With PET-OMat-S (machine-learned potential), we obtain for NiCu2Ag (P4/mmm, #123) a unit cell volume of 51.86 Å³ and a number of atoms in the cell of 4.

Calculations on Hf3PdAl3Si2 (P-62m, #189) with r²SCAN yield a unit cell volume (9 atoms) of 148.5 Å³.

Calculations on Mg4Zn3Ga (P4/mmm, #123) with r²SCAN yield a unit cell volume (8 atoms) of 141.7 Å³.

Calculations on AuCuSn2 (P-31m, #162) with GGA-PBE yield a unit cell volume (12 atoms) of 264.9 Å³.

With GGA-PBE, we obtain for C40 NbSi2 a unit cell volume (Z = 3) of 132.9 Å³.

With SevenNet-0 (machine-learned potential), we obtain for CrTaO4 (I41md, #109) a unit cell volume (24 atoms) of 272.5 Å³.

With HSE, we obtain for HgCd6S7 (R3m, #160) a unit cell volume (hexagonal axes, 42 atoms) of 1076 Å³.

Calculations on stannite Cu2CdSnS4 (I-42m) with r²SCAN yield a unit cell volume (Z = 2) of 339.0 Å³.

Calculations on Ti2NbV (Fm-3m, #225) with r²SCAN yield a unit cell volume (Z = 4) of 270.6 Å³.

Calculations on Li2AcAlSe3S (Cm, #8) with r2SCAN+D3(BJ)-ATM+SOC yield a unit cell volume (16 atoms) of 366.4 Å³.

With r²SCAN, we obtain for MoAl3 (Immm, #71) a unit cell volume of 119.8 Å³ and a number of atoms in the cell of 8.

Calculations on Si2SeS (C2, #5) with r2SCAN+rVV10 yield a unit cell volume (8 atoms) of 200.1 Å³.